Computed values

| Formula | Symmetry | System | Theory | Result |
|---|---|---|---|---|
| Pb2Sn2HgS5 | Cm | +0.75% (010) biaxial strain | r2SCAN+rVV10 | energy relative to the unstrained cell 0.876 meV/atom; mean in-plane stress, positive in tension 0.732 GPa |
| Co4PtNi4 | I4/mmm | +2.4% [100] uniaxial strain | EAM (force field) | energy relative to the unstrained cell 3.262 meV/atom; uniaxial stress, positive in tension 3.661 GPa |
| InN (indium nitride) | - | +3% [1-100] uniaxial strain, lateral dimensions fixed | PET-OMat-S (machine-learned potential) | energy relative to the unstrained cell 8.613 meV/atom; uniaxial stress, positive in tension 5.729 GPa |
| Bi2GeO5 | Cmc21 | +0.75% biaxial strain in the (100) plane | DFT-PBEsol | energy relative to the unstrained cell 0.540 meV/atom; mean in-plane stress, positive in tension 0.787 GPa |
| Pb3CdS2Se2 | R3m | [11-20]–[1-100] shear strain: +3.6% | DFT-PBEsol | energy relative to the unstrained cell 2.254 meV/atom; shear stress 0.785 GPa |
| HfZrPtSe6 | P3m1 | +1% (0001) biaxial strain | rev-vdW-DF2 | energy relative to the unstrained cell 2.198 meV/atom; mean in-plane stress, positive in tension 1.430 GPa |
| BiSeO | I4/mmm | +2% [001] uniaxial strain | PET-OMat-S (machine-learned potential) | energy relative to the unstrained cell 2.340 meV/atom; uniaxial stress, positive in tension 1.760 GPa |
| SrTi3O7 | P21/m | +1% [100] uniaxial strain | rigid-ion Morse (force field) | energy relative to the unstrained cell 0.516 meV/atom; uniaxial stress, positive in tension 1.320 GPa |
| SnGe3S2Se2 | R3m | -1% (0001) biaxial strain | PET-OMat-S (machine-learned potential) | energy relative to the unstrained cell 0.829 meV/atom; mean in-plane stress, positive in tension -0.550 GPa |
| Ga2AlN3 | Imm2 | +2% biaxial strain in the (001) plane, other dimensions held | DFT-r2SCAN | energy relative to the unstrained cell 11.55 meV/atom; mean in-plane stress, positive in tension 8.242 GPa |
| PbCdSnS3 | P3m1 | -1.5% (0001) biaxial strain | DFT-r2SCAN | energy relative to the unstrained cell 3.377 meV/atom; mean in-plane stress, positive in tension -1.520 GPa |
| moganite (silica) | C2/c | +0.5% (010) biaxial strain | DFT-PBEsol | energy relative to the unstrained cell 0.151 meV/atom; mean in-plane stress, positive in tension 0.387 GPa |
| K4TlInCl6 | C2/m | +1.5% biaxial strain in the (010) plane, other dimensions held | DFT-PBEsol | energy relative to the unstrained cell 1.880 meV/atom; mean in-plane stress, positive in tension 0.629 GPa |
| α-lead dioxide | Pbcn | -2.4% [100] uniaxial strain | DFT-PBEsol | energy relative to the unstrained cell 1.927 meV/atom; uniaxial stress, positive in tension -1.755 GPa |
| Ga2AlTe3 | C2/m | +2.4% [010] uniaxial strain, lateral dimensions fixed | r2SCAN+D3(BJ) | energy relative to the unstrained cell 4.013 meV/atom; uniaxial stress, positive in tension 1.688 GPa |
| Cd4Hf3SnO12 | P-1 | -3% uniaxial strain along [001] | PET-OMat-S (machine-learned potential) | energy relative to the unstrained cell 8.892 meV/atom; uniaxial stress, positive in tension -7.567 GPa |